Sr2InPbP (P21/m) by r2SCAN+rVV10 => threshold photon energy ħω_ib for interband absorption 0.74 eV, solar absorptance of an opaque sample 56 %, daylight transmittance of a 10 nm film 30 %, hyperbolic bandwidth 0.00 eV, absorptive part ε_2 of the interband dielectric function averaged from 800 to 2500 nm 9.2